Simulation summary

* Zn5Al2S8 (space group I-4m2), Ag on Zn's site: the study of a defect in DD-RSH-CAM (with r2SCAN's lattice and size correction) DD-RSH-CAM donor ionization energy 3.17 eV, defect acceptor ionization energy EA − EV from DD-RSH-CAM 1.22 eV, DD-RSH-CAM depth of the defect's deepest level from the nearer band edge 1.22 eV
* orthorhombic CdBe₂Se₃ (space group Fdd2), arsenic replacing selenium (As_Se): the study of a defect in DD-RSH-CAM (with r2SCAN's lattice and size correction) DD-RSH-CAM donor ionization energy 2.66 eV, defect acceptor ionization energy EA − EV from DD-RSH-CAM 1.18 eV, DD-RSH-CAM depth of the defect's deepest level from the nearer band edge 1.18 eV
* orthorhombic ordered Mg₂.₅Zn₀.₅N₂ (space group Pmmn), chlorine interstitial defect (Clᵢ): the study of a defect in DD-RSH-CAM (with r2SCAN's lattice and size correction) DD-RSH-CAM donor ionization energy 0.47 eV, defect acceptor ionization energy EA − EV from DD-RSH-CAM 2.42 eV, DD-RSH-CAM depth of the defect's deepest level from the nearer band edge 0.47 eV